BaZrIr (P4/nmm) was studied in r²SCAN, where its imaginary part of the interband dielectric function at 3 eV equals 11 and its imaginary part of the interband dielectric function at 5 eV equals 8.6.

Within r2SCAN+rVV10, C17H14N4S (P2_1) is found to have a b-axis hole effective mass of 1.1 m_0 and an a-axis hole effective mass of 1.8 m_0.

Within r²SCAN, the 119Sn Mössbauer spectrum of TlNpSn2I8 (P2/m) is found to have a Sn IS vs. CaSnO3 or SnO2 of 4.02 mm/s, a Sn quadrupole splitting of 0.26 mm/s, an EFG tensor eigenvalue Vzz for Sn of -3.02 ×10²¹ V/m² and an EFG asymmetry parameter η at the Sn site of 0.44.

CsTbCdTe3 (Cmcm) (temp. 300 K) was studied in r2SCAN+rVV10, where its a-axis phonon thermal conductivity κph equals 1.6 W m⁻¹ K⁻¹, its κL along b equals 0.45 W m⁻¹ K⁻¹ and its κL,c equals 1.1 W m⁻¹ K⁻¹.

BaYCuS3 (Cmcm) was studied in r2SCAN+SOC, where its electrical conductivity per relaxation time σ/τ of the undoped material at 900 K equals 0.0011 ×10¹⁸ per Ω m s.

Within r²SCAN, Ba2LaMg9 (R-3m) is found to have a CIELAB lightness of 79, a color coordinate a* of 6, a CIELAB b* of -4 and a C* (CIELAB color) of 7.

CrNi2Ir (I-4m2) was studied in r²SCAN, where its worst-axis ρ0λ equals 25.1 ×10⁻¹⁶ Ω m².

Within r2SCAN shifted to the HSE06 gap, calcium molybdate (C2/m) is found to have an energy at which direct absorption first reaches 1 per micrometre of 5.76 eV, a computed excess of the optical onset over the energy gap of 0.24 eV, an energy at which direct absorption first reaches 10 per micrometre of 5.87 eV, a 589 nm absorption coefficient due to k-conserving transitions of 0.00 per μm and an ideal solar cell efficiency η (thickness L = 0.5 μm, direct absorption) of 0.0 %.